First-principles data

Within PBEsol+SOC, the (001) surface of NaCl-type SnSe (14.9 Å film) (remark: doubtful: it includes the strain energy of another functional's geometry) is found to have a γ_surf of 0.26 J/m2.

Within r²SCAN+rVV10, the (10-2) surface of Ca3TeO6 (P21/c) is found to have a γ_surf of 1.42 J/m2.